InGa₂Al₂P₅ (Cm) | MACE-MPA-0 (machine-learned potential) | unit cell volume (20 atoms) 438.2 Å³